triclinic SeF (#1)
functional: r2SCAN+rVV10
formation energy relative to the convex hull: 52 meV atom⁻¹
E_coh: 2.89 eV/atom
crystal density: 3.84 g/cc

cubic Rb2YNpO6 (#225)
functional: DFT (r2SCAN)
formation energy relative to the convex hull: 21 meV atom⁻¹
E_coh: 5.55 eV/atom
crystal density: 6.20 g/cc
energy of formation including the spin-orbit interaction: -2.892 eV/atom

trigonal YAgTe2 (#156)
functional: r2SCAN+rVV10
formation energy relative to the convex hull: 31 meV atom⁻¹
E_coh: 4.18 eV/atom
crystal density: 5.99 g/cc
energy of formation including the spin-orbit interaction: -1.043 eV/atom
observed: density 6.6 g/cm³ (trigonal, CuScS2 type, X-ray)

cubic LiTaOsSi (#216)
functional: DFT (r2SCAN)
formation energy relative to the convex hull: 0.0 meV atom⁻¹
E_coh: 6.10 eV/atom
crystal density: 12.23 g/cc
energy of formation including the spin-orbit interaction: -0.516 eV/atom

monoclinic Na3Nd(BO3)2 (#14)
functional: DFT (r2SCAN)
remark: 4f levels left out
formation energy relative to the convex hull: 0.0 meV atom⁻¹
crystal density: 3.74 g/cc
observed: density 3.7 g/cm³ (monoclinic, single crystal)

cubic Tl3ScF6 (#225)
functional: DFT (r2SCAN)
formation energy relative to the convex hull: 51 meV atom⁻¹
E_coh: 4.38 eV/atom
crystal density: 6.57 g/cc
energy of formation including the spin-orbit interaction: -2.760 eV/atom

monoclinic Tl2TiI4Cl2 (#12)
functional: r2SCAN+rVV10
formation energy relative to the convex hull: 16 meV atom⁻¹
E_coh: 3.09 eV/atom
crystal density: 5.74 g/cc
energy of formation including the spin-orbit interaction: -1.038 eV/atom

orthorhombic C8H17Cl4N3O4Sn (#46)
functional: r2SCAN+rVV10
formation energy relative to the convex hull: 160 meV atom⁻¹
E_coh: 4.24 eV/atom
crystal density: 1.97 g/cc
energy of formation including the spin-orbit interaction: -0.565 eV/atom

triclinic C8H12FNO4S (#2)
functional: r2SCAN+rVV10
formation energy relative to the convex hull: 254 meV atom⁻¹
E_coh: 4.50 eV/atom
crystal density: 1.65 g/cc

Pb2AuBr6 (P21/c)
functional: r2SCAN+rVV10
formation energy relative to the convex hull: 29 meV atom⁻¹
E_coh: 2.83 eV/atom
crystal density: 6.72 g/cc
energy of formation including the spin-orbit interaction: -0.658 eV/atom

monoclinic AlAmTaO5 (#15)
functional: DFT (r2SCAN)
formation energy relative to the convex hull: 15 meV atom⁻¹
E_coh: 6.71 eV/atom
crystal density: 8.28 g/cc
energy of formation including the spin-orbit interaction: -3.183 eV/atom

rhombohedral La3O3Se (#148)
functional: DFT (r2SCAN)
formation energy relative to the convex hull: 24 meV atom⁻¹
E_coh: 6.54 eV/atom
crystal density: 5.88 g/cc